When CaYAu6 (C2/m, no. 12) is calculated with DFT-r2SCAN, the V_zz at the Ca nucleus is -0.27 ×10²¹ V/m², the calcium electric field gradient (EFG) asymmetry parameter is 0.69, the unsigned quadrupole coupling constant (QCC) of Ca is 0.269 MHz, the frequency of the uppermost Ca NQR line is 0.055 MHz, the V_zz at the Y nucleus is 0.80 ×10²¹ V/m² and the yttrium electric field gradient (EFG) asymmetry parameter is 0.28.
When Ba2GeSi (Amm2) is calculated with DFT-r2SCAN, the V_zz at the Ge nucleus is -9.89 ×10²¹ V/m², the germanium electric field gradient (EFG) asymmetry parameter is 0.83, the unsigned quadrupole coupling constant (QCC) of Ge is 46.9 MHz, the frequency of the uppermost Ge NQR line is 7.36 MHz, the V_zz at the Si nucleus is -4.06 ×10²¹ V/m² and the silicon electric field gradient (EFG) asymmetry parameter is 0.89.
We ran DFT-r2SCAN on Ag2SO3 (P21/c) and found that its V_zz at the S nucleus is -14.6 ×10²¹ V/m², its sulfur electric field gradient (EFG) asymmetry parameter is 0.05, its unsigned quadrupole coupling constant (QCC) of S is 24.5 MHz and its frequency of the uppermost S NQR line is 12.2 MHz.
We ran r2SCAN+U on SrCuMgF6 (C2/c, no. 15) and found that its V_zz at the Sr nucleus is -3.75 ×10²¹ V/m², its strontium electric field gradient (EFG) asymmetry parameter is 0.71, its unsigned quadrupole coupling constant (QCC) of Sr is 27.7 MHz, its frequency of the uppermost Sr NQR line is 4.42 MHz, its V_zz at the Cu nucleus is 30.2 ×10²¹ V/m² and its copper electric field gradient (EFG) asymmetry parameter is 0.02.
When Ti5Fe4Ag (P4/mmm, no. 123) is calculated with DFT-r2SCAN, the V_zz at the Ag nucleus is -3.04 ×10²¹ V/m² and the silver electric field gradient (EFG) asymmetry parameter is 0.00.
We ran DFT-r2SCAN on Zr4MnCu3 (P4/mmm, no. 123) and found that its V_zz at the Mn nucleus is -0.44 ×10²¹ V/m², its manganese electric field gradient (EFG) asymmetry parameter is 0.00, its unsigned quadrupole coupling constant (QCC) of Mn is 3.48 MHz and its frequency of the uppermost Mn NQR line is 1.04 MHz.
We ran DFT-r2SCAN on Sc3MnAl3Ge2 (P-62m, no. 189) and found that its V_zz at the Sc nucleus is 0.81 ×10²¹ V/m², its scandium electric field gradient (EFG) asymmetry parameter is 0.10, its unsigned quadrupole coupling constant (QCC) of Sc is 4.32 MHz, its frequency of the uppermost Sc NQR line is 0.924 MHz, its V_zz at the Al nucleus is -1.94 ×10²¹ V/m² and its aluminum electric field gradient (EFG) asymmetry parameter is 0.56.
We ran r2SCAN+rVV10 on Tl2CeAs2O6 (C2/m, no. 12) and found that its V_zz at the Tl nucleus is -10.6 ×10²¹ V/m², its thallium electric field gradient (EFG) asymmetry parameter is 0.60, its V_zz at the Ce nucleus is 15.4 ×10²¹ V/m², its cerium electric field gradient (EFG) asymmetry parameter is 0.14, its V_zz at the As nucleus is -22.5 ×10²¹ V/m² and its arsenic electric field gradient (EFG) asymmetry parameter is 0.12.
When zinc chromate (ZnCrO4) (Cmcm, no. 63) is calculated with DFT-r2SCAN, the V_zz at the Zn nucleus is -0.94 ×10²¹ V/m², the zinc electric field gradient (EFG) asymmetry parameter is 0.84, the unsigned quadrupole coupling constant (QCC) of Zn is 2.78 MHz, the frequency of the uppermost Zn NQR line is 0.754 MHz, the V_zz at the Cr nucleus is 1.17 ×10²¹ V/m² and the chromium electric field gradient (EFG) asymmetry parameter is 0.99.
We ran DFT-r2SCAN on YPtAl4Ge2 (R-3m, no. 166) and found that its V_zz at the Y nucleus is 1.05 ×10²¹ V/m², its yttrium electric field gradient (EFG) asymmetry parameter is 0.00, its V_zz at the Ge nucleus is -2.32 ×10²¹ V/m², its germanium electric field gradient (EFG) asymmetry parameter is 0.00, its unsigned quadrupole coupling constant (QCC) of Ge is 11.0 MHz and its frequency of the uppermost Ge NQR line is 1.83 MHz.
We ran DFT-r2SCAN on YGeSb (Cmcm) and found that its V_zz at the Sb nucleus is -31.9 ×10²¹ V/m², its antimony electric field gradient (EFG) asymmetry parameter is 0.18, its unsigned quadrupole coupling constant (QCC) of Sb is 419 MHz and its frequency of the uppermost Sb NQR line is 125 MHz.
We ran DFT-r2SCAN on CaZrZn (I4/mmm, no. 139) and found that its V_zz at the Ca nucleus is -0.61 ×10²¹ V/m², its calcium electric field gradient (EFG) asymmetry parameter is 0.00, its unsigned quadrupole coupling constant (QCC) of Ca is 0.598 MHz, its frequency of the uppermost Ca NQR line is 0.128 MHz, its V_zz at the Zr nucleus is 5.43 ×10²¹ V/m² and its zirconium electric field gradient (EFG) asymmetry parameter is 0.00.
We ran r2SCAN+rVV10 on C19H20O (Cmc21) and found that its V_zz at the O nucleus is -17.8 ×10²¹ V/m², its oxygen electric field gradient (EFG) asymmetry parameter is 0.37, its unsigned quadrupole coupling constant (QCC) of O is 11.0 MHz and its frequency of the uppermost O NQR line is 3.23 MHz.
When EuCu4As2 (R-3m) is calculated with DFT-r2SCAN, the V_zz at the Eu nucleus is -2.98 ×10²¹ V/m², the europium electric field gradient (EFG) asymmetry parameter is 0.00, the unsigned quadrupole coupling constant (QCC) of Eu is 65.1 MHz, the frequency of the uppermost Eu NQR line is 19.5 MHz, the V_zz at the As nucleus is 1.43 ×10²¹ V/m² and the arsenic electric field gradient (EFG) asymmetry parameter is 0.00.
When CaMgTi2O6 (C2/c, no. 15) is calculated with DFT-r2SCAN, the V_zz at the Ca nucleus is 3.82 ×10²¹ V/m², the calcium electric field gradient (EFG) asymmetry parameter is 0.40, the unsigned quadrupole coupling constant (QCC) of Ca is 3.77 MHz, the frequency of the uppermost Ca NQR line is 0.795 MHz, the V_zz at the Mg nucleus is -2.36 ×10²¹ V/m² and the magnesium electric field gradient (EFG) asymmetry parameter is 0.05.
When AgNb2Se2S4 (C2/m, no. 12) is calculated with r2SCAN+rVV10, the V_zz at the Se nucleus is -10.9 ×10²¹ V/m² and the selenium electric field gradient (EFG) asymmetry parameter is 0.77.